Computed values

## NiCo4Zr in F-43m
DFT (r2SCAN) results
interband ε2 (0.5 eV): 86
interband ε2 (0.75 eV): 59
interband ε2 (1 eV): 68
interband ε2 (1.25 eV): 45
interband ε2 (1.5 eV): 32
interband ε2 (2 eV): 24

## ordered Hf0.25Zr0.75Si in Pm
DFT (r2SCAN) results
interband ε2 (0.5 eV): 61
interband ε2 (0.75 eV): 47
interband ε2 (1 eV): 39
interband ε2 (1.25 eV): 31
interband ε2 (1.5 eV): 26
interband ε2 (2 eV): 18

## Nb12Al3Sn in Pmmm
DFT (r2SCAN) results
interband ε2 (3 eV): 22
interband ε2 (5 eV): 11

## Au3CuBa2Sb4 in P-4m2
r2SCAN+rVV10 results
interband ε2 (0.5 eV): 41
interband ε2 (0.75 eV): 23
interband ε2 (1 eV): 16
interband ε2 (1.25 eV): 8.5
interband ε2 (1.5 eV): 8.3
interband ε2 (2 eV): 15

## Sn2Ag3Mg2 in Immm
DFT (r2SCAN) results
interband ε2 (3 eV): 13
interband ε2 (5 eV): 2.7

## IrHfGe in P-62m
DFT (r2SCAN) results
interband ε2 (3 eV): 18
interband ε2 (5 eV): 11

## AlAu2Sr2 in Fdd2
DFT (r2SCAN) results
interband ε2 (0.5 eV): 69
interband ε2 (0.75 eV): 39
interband ε2 (1 eV): 37
interband ε2 (1.25 eV): 28
interband ε2 (1.5 eV): 21
interband ε2 (2 eV): 13

## Mo5Nb2Ta in I4/mmm
DFT (r2SCAN) results
interband ε2 (3 eV): 21
interband ε2 (5 eV): 19